r2SCAN+rVV10 predicts that monoclinic CsRbTlBr3 (space group P21/m, No. 11) has a modulus of the rubidium nuclear quadrupole coupling e²Qq/h of 7.21 MHz, a maximum rubidium nuclear quadrupole resonance (NQR) frequency of 3.61 MHz, a Vzz(Tl) of 7.28 ×10²¹ V/m² and an electric field gradient asymmetry η at the thallium nucleus of 0.45.

r2SCAN meta-GGA predicts that cubic UPuFeIr (space group F-43m, No. 216) has an average partial charge on uranium by Bader partitioning of 0.89 e, an average partial charge on plutonium by Bader partitioning of 0.44 e, an average partial charge on iron by Bader partitioning of 0.10 e and an average partial charge on iridium by Bader partitioning of -1.42 e.

Experimentally, unstrained BaAl2O4 (P63) has a density of 3.99 g/cm³. DFT (PBEsol) gives monoclinic BaAl2O4 (space group C2, No. 5) (-1.2% uniaxial strain along [001]) an a-axis length of 9.043 Å, a length of lattice vector b of 5.213 Å, a lattice constant c of 8.765 Å, a mass density of 4.105 g/cm^3, a mean nearest-neighbour distance of 1.884 Å and an average lateral strain of 0.556 %.

r2SCAN with spin–orbit coupling predicts that trigonal Cu3PO4 (space group P-3m1, No. 164) (remark: The undoped crystal's own electrons and holes change the coefficient by 10 μV/K or more up to 10¹⁹ per cm³ at 600 K and up to 10²⁰ at 900 K, and the second set's often at heavier doping and lower temperature too. Those values, of which some even have their sign reversed, hang on the gap, and on giving electrons and holes the same relaxation time. r2SCAN usually makes a gap too narrow. HSE06 gives these bands a gap of 1.96 eV) has a ratio of electrical conductivity to relaxation time at 600 K without doping of 0.019 ×10¹⁸ per Ω m s and a ratio of electrical conductivity to relaxation time at 900 K without doping of 0.32 ×10¹⁸ per Ω m s.